K₂Hg₂SO₃Cl₄ [P2₁/m, no. 11]; r²SCAN shifted to the HSE06 gap; real part of the refractive index for E ∥ b at 589 nm: 1.81; refractive index at 589 nm for light polarized at 7° to a: 1.81; principal refractive index at 589 nm (axis nearly normal to the ab plane): 2.05